Simulation summary

When YPt$_2$Zn$_2$ (I4/mmm, tetragonal) is calculated with r²SCAN, the reflectance at 450 nm is 48 %, the reflectance at 550 nm is 53 %, the reflectance at 633 nm is 59 % and the reflectance at 650 nm is 60 %.
When BaAg$_2$Zn$_3$ (P6/mmm, hexagonal) is calculated with r²SCAN, the reflectance at 450 nm is 71 %, the reflectance at 550 nm is 73 %, the reflectance at 633 nm is 72 % and the reflectance at 650 nm is 72 %.
We ran r2SCAN+rVV10 on LaIn$_2$Sb$_2$ (Cmcm, orthorhombic) and found that its reflectance at 450 nm is 61 %, its reflectance at 550 nm is 60 %, its reflectance at 633 nm is 61 % and its reflectance at 650 nm is 61 %.
When Ba$_3$Au$_4$In$_4$ (Immm, orthorhombic) is calculated with r²SCAN, the reflectance at 450 nm is 55 %, the reflectance at 550 nm is 52 %, the reflectance at 633 nm is 51 % and the reflectance at 650 nm is 52 %.